{"formula": "tetragonal Co5Mn2Ti", "sg": "I4/mmm", "xc": "r2SCAN meta-GGA", "energy above the convex hull [meV atom⁻¹]": 42, "E_coh [eV/atom]": 4.55, "N(EF) [per eV per atom]": 0.63, "unrenormalised electronic heat capacity coefficient [mJ/(mol K²)]": 11.84, "calculated density [g cm⁻³]": 7.84}
{"formula": "chalcopyrite SnCdP2", "sg": "I-42d", "xc": "r2SCAN+rVV10", "molar heat capacity at constant volume at 50 K [J/(mol K)]": 30.8, "molar heat capacity at constant volume at 100 K [J/(mol K)]": 54.4, "molar heat capacity at constant volume at 200 K [J/(mol K)]": 81.2, "molar heat capacity at constant volume at 298 K [J/(mol K)]": 90.4, "molar heat capacity at constant volume at 600 K [J/(mol K)]": 97.2, "molar heat capacity at constant volume at 1000 K [J/(mol K)]": 98.8}
{"formula": "monoclinic Y3LuS4", "sg": "C2/m", "xc": "r2SCAN meta-GGA", "energy above the convex hull [meV atom⁻¹]": 2, "E_coh [eV/atom]": 5.78, "N(EF) [per eV per atom]": 0.44, "unrenormalised electronic heat capacity coefficient [mJ/(mol K²)]": 8.24, "calculated density [g cm⁻³]": 5.73}
{"formula": "L12 Rh3Ta", "xc": "PBEsol+DMFT", "Sommerfeld coefficient γ [mJ/(mol K²)]": 5.280}
{"formula": "monoclinic SnRuLa4", "sg": "C2/c", "xc": "r2SCAN meta-GGA", "energy above the convex hull [meV atom⁻¹]": 69, "E_coh [eV/atom]": 4.71, "N(EF) [per eV per atom]": 0.78, "unrenormalised electronic heat capacity coefficient [mJ/(mol K²)]": 10.98, "calculated density [g cm⁻³]": 6.77, "E_form (SOC) [eV/atom]": -0.498}
{"formula": "tetragonal PdLa5Se4", "sg": "I4/mmm", "xc": "r2SCAN+rVV10", "energy above the convex hull [meV atom⁻¹]": 38, "E_coh [eV/atom]": 5.59, "N(EF) [per eV per atom]": 0.69, "unrenormalised electronic heat capacity coefficient [mJ/(mol K²)]": 16.2, "calculated density [g cm⁻³]": 6.61}
{"formula": "rhombohedral Sn2Ti5C3", "sg": "R-3m", "xc": "r2SCAN meta-GGA", "energy above the convex hull [meV atom⁻¹]": 0.0, "E_coh [eV/atom]": 6.13, "N(EF) [per eV per atom]": 0.33, "unrenormalised electronic heat capacity coefficient [mJ/(mol K²)]": 7.9, "calculated density [g cm⁻³]": 6.12, "E_form (SOC) [eV/atom]": -0.855}
{"formula": "orthorhombic UBC", "sg": "Cmcm", "xc": "r2SCAN meta-GGA", "energy above the convex hull [meV atom⁻¹]": 0.0, "E_coh [eV/atom]": 6.95, "N(EF) [per eV per atom]": 0.73, "unrenormalised electronic heat capacity coefficient [mJ/(mol K²)]": 5.16, "calculated density [g cm⁻³]": 11.88, "E_form (SOC) [eV/atom]": -0.575}
{"formula": "triclinic PdSi4P4", "sg": "P1", "xc": "r2SCAN meta-GGA", "energy above the convex hull [meV atom⁻¹]": 47, "E_coh [eV/atom]": 4.26, "N(EF) [per eV per atom]": 0.04, "unrenormalised electronic heat capacity coefficient [mJ/(mol K²)]": 0.90, "calculated density [g cm⁻³]": 3.51}
{"formula": "NiAs-type TiAs", "sg": "P63/mmc", "xc": "PBEsol+DMFT", "Sommerfeld coefficient γ [mJ/(mol K²)]": 5.226}
{"formula": "tetragonal PtRhBa2N", "sg": "P4/mmm", "xc": "r2SCAN+rVV10", "energy above the convex hull [meV atom⁻¹]": 68, "E_coh [eV/atom]": 4.89, "N(EF) [per eV per atom]": 0.07, "unrenormalised electronic heat capacity coefficient [mJ/(mol K²)]": 0.80, "calculated density [g cm⁻³]": 8.17, "E_form (SOC) [eV/atom]": -0.619}
{"formula": "orthorhombic Ni4TaHf", "sg": "Imma", "xc": "r2SCAN meta-GGA", "energy above the convex hull [meV atom⁻¹]": 65, "E_coh [eV/atom]": 5.85, "N(EF) [per eV per atom]": 0.41, "unrenormalised electronic heat capacity coefficient [mJ/(mol K²)]": 5.82, "calculated density [g cm⁻³]": 12.28, "E_form (SOC) [eV/atom]": -0.374}
{"formula": "hexagonal AlNbZr", "sg": "P63/mmc", "xc": "PET-MAD, harmonic, on a structure that the potential relaxed and DFT didn't", "ω_upper/ω_lower of the lowest phonon gap (MLIP, 1 if none)": 1.47, "EZP (ML potential) [meV atom⁻¹]": 37.6, "MLIP vibrational entropy S_vib at 298 K [J/(mol K)]": 87.6}
{"formula": "tetragonal Ir3Fe", "sg": "I4/mmm", "xc": "PBEsol+DMFT", "Sommerfeld coefficient γ [mJ/(mol K²)]": 26.440}
{"formula": "WPd6Au2", "sg": "C2/m", "xc": "PBEsol+DMFT", "Sommerfeld coefficient γ [mJ/(mol K²)]": 15.129}
{"formula": "monoclinic In3CuMg6", "sg": "P21/m", "xc": "r2SCAN meta-GGA", "energy above the convex hull [meV atom⁻¹]": 87, "E_coh [eV/atom]": 2.18, "N(EF) [per eV per atom]": 0.37, "unrenormalised electronic heat capacity coefficient [mJ/(mol K²)]": 8.6, "calculated density [g cm⁻³]": 4.18}
{"formula": "Ag2MgSiS4", "sg": "I-42m", "xc": "r2SCAN meta-GGA", "phonon entropy Sph(50 K) [J/(mol K)]": 45.6, "phonon entropy Sph(100 K) [J/(mol K)]": 100.0, "phonon entropy Sph(200 K) [J/(mol K)]": 190.4, "phonon entropy Sph(298 K) [J/(mol K)]": 256.8, "phonon entropy Sph(600 K) [J/(mol K)]": 387.2, "phonon entropy Sph(1000 K) [J/(mol K)]": 487.2}
{"formula": "orthorhombic InBiLa2O7", "sg": "Imma", "xc": "r2SCAN meta-GGA", "molar heat capacity at constant volume at 50 K [J/(mol K)]": 43, "molar heat capacity at constant volume at 100 K [J/(mol K)]": 108, "molar heat capacity at constant volume at 200 K [J/(mol K)]": 189, "molar heat capacity at constant volume at 298 K [J/(mol K)]": 226, "molar heat capacity at constant volume at 600 K [J/(mol K)]": 261, "molar heat capacity at constant volume at 1000 K [J/(mol K)]": 270}
{"formula": "tetragonal RhTa", "sg": "P4/nmm", "xc": "GGA-PBEsol", "minimum optical phonon frequency ω_min at the Γ point (imaginary modes negative) [cm⁻¹]": 120.4, "average linear CTE at room temperature [×10⁻⁶ K⁻¹]": 6.982, "Grüneisen parameter at room temperature": 1.919, "Cp at room temperature [J/(mol K)]": 49.72, "298.15 K entropy [J/(mol K)]": 76.44}
{"formula": "Ca3PtSn3Ge2", "sg": "P-62m", "xc": "r2SCAN meta-GGA", "energy above the convex hull [meV atom⁻¹]": 41, "E_coh [eV/atom]": 3.95, "N(EF) [per eV per atom]": 0.34, "unrenormalised electronic heat capacity coefficient [mJ/(mol K²)]": 7.20, "calculated density [g cm⁻³]": 6.35, "E_form (SOC) [eV/atom]": -0.669}
{"formula": "cubic Ga8PdNi3", "sg": "Pm-3m", "xc": "PBEsol+DMFT", "Sommerfeld coefficient γ [mJ/(mol K²)]": 11.44}
{"formula": "Y2RuNiZn", "sg": "Imm2", "case": "-2% biaxial strain in the (001) plane", "xc": "PBEsol+DMFT", "Sommerfeld coefficient γ [mJ/(mol K²)]": 8.520}
{"formula": "orthorhombic SbSe2", "sg": "Cmcm", "xc": "r2SCAN+rVV10", "energy above the convex hull [meV atom⁻¹]": 93, "E_coh [eV/atom]": 2.88, "N(EF) [per eV per atom]": 0.44, "unrenormalised electronic heat capacity coefficient [mJ/(mol K²)]": 3.15, "calculated density [g cm⁻³]": 6.01, "E_form (SOC) [eV/atom]": -0.143}
{"formula": "tetragonal Ir2FeTa", "sg": "I-4m2", "xc": "PBEsol+DMFT", "remark": "not the ground state", "Sommerfeld coefficient γ [mJ/(mol K²)]": 22.044}
{"formula": "Co3GaAl2", "sg": "P4/mmm", "xc": "r2SCAN meta-GGA", "energy above the convex hull [meV atom⁻¹]": 0.0, "E_coh [eV/atom]": 4.46, "N(EF) [per eV per atom]": 0.20, "unrenormalised electronic heat capacity coefficient [mJ/(mol K²)]": 2.82, "calculated density [g cm⁻³]": 7.24}
{"formula": "Nb2Mn3Fe", "sg": "C2", "xc": "r2SCAN meta-GGA", "E_coh [eV/atom]": 4.55, "N(EF) [per eV per atom]": 0.85, "unrenormalised electronic heat capacity coefficient [mJ/(mol K²)]": 12.00, "calculated density [g cm⁻³]": 7.91}
{"formula": "orthorhombic Ir3Sm2Ge5", "sg": "Ibam", "xc": "ab initio molecular dynamics (r2SCAN, at a learned potential's melting point)", "AIMD enthalpy change on melting [kJ/mol]": 348, "solid-to-liquid volumetric change at the melting point [%]": 10.4, "volume of the solid at the calculated melting point from ab initio molecular dynamics [Å^3/atom]": 19.38, "melt density from ab initio molecular dynamics at the calculated melting temperature [g cm⁻³]": 9.63, "average atomic diffusion coefficient in the melt at the calculated melting point (AIMD) [10⁻⁵ cm²/s]": 1.9, "electronic DOS at EF of the melt from ab initio molecular dynamics at the calculated melting temperature [per eV and atom]": 0.51}
{"formula": "orthorhombic CeLaGeSi", "sg": "Amm2", "xc": "r2SCAN meta-GGA", "energy above the convex hull [meV atom⁻¹]": 21, "E_coh [eV/atom]": 4.95, "N(EF) [per eV per atom]": 0.63, "unrenormalised electronic heat capacity coefficient [mJ/(mol K²)]": 5.96, "calculated density [g cm⁻³]": 6.15}
{"formula": "TiCuAg3Al", "sg": "Amm2", "xc": "PBEsol+DMFT", "Sommerfeld coefficient γ [mJ/(mol K²)]": 6.936}
{"formula": "cubic Mo3Ti", "sg": "Fm-3m", "xc": "r2SCAN meta-GGA", "energy above the convex hull [meV atom⁻¹]": 36, "E_coh [eV/atom]": 5.50, "N(EF) [per eV per atom]": 0.79, "unrenormalised electronic heat capacity coefficient [mJ/(mol K²)]": 7.40, "calculated density [g cm⁻³]": 8.96}
{"formula": "monoclinic Li2SO4", "xc": "r2SCAN meta-GGA", "phonon entropy Sph(50 K) [J/(mol K)]": 7.7, "phonon entropy Sph(100 K) [J/(mol K)]": 28.0, "phonon entropy Sph(200 K) [J/(mol K)]": 71.4, "phonon entropy Sph(298 K) [J/(mol K)]": 109.9, "phonon entropy Sph(600 K) [J/(mol K)]": 202.3, "phonon entropy Sph(1000 K) [J/(mol K)]": 282.8, "experimental value": "standard entropy = 115.1 J/(mol K) (298 K)"}
{"formula": "hexagonal InAgMg6", "sg": "P-6m2", "xc": "r2SCAN meta-GGA", "energy above the convex hull [meV atom⁻¹]": 19, "E_coh [eV/atom]": 2.04, "N(EF) [per eV per atom]": 0.29, "unrenormalised electronic heat capacity coefficient [mJ/(mol K²)]": 5.52, "calculated density [g cm⁻³]": 3.65}